Calculated properties

r²SCAN run on As3 Li3 Mg1 Mn4 Si1 (No. 25) finished: magnetic moment per formula unit = 0.00 μB
r²SCAN run on Ba3 Ir1 O6 (No. 14) finished: magnetic moment per formula unit = 0.00 μB
HSE06 run on Ca3 In2 O6 (No. 26) finished: magnetic moment per formula unit = 0.00 μB
PBEsol run on Ba1 La1 O4 V1 (No. 63) (remark: another spin order may be lower) finished: magnetic moment per formula unit = 1.84 μB
r²SCAN run on Ga1 Ni2 Y1 (No. 51) finished: magnetic moment per formula unit = 0.00 μB
optB86b-vdW run on Ag2HgSnTeSe3 (Cm) finished: magnetic moment per formula unit = 0.00 μB
HSE06 run on Ba1 Fe1 Mn1 P2 (No. 119) finished: magnetic moment per formula unit = 6.84 μB
r²SCAN run on Nb1 Os1 Ta2 W6 (No. 123) finished: magnetic moment per formula unit = 0.00 μB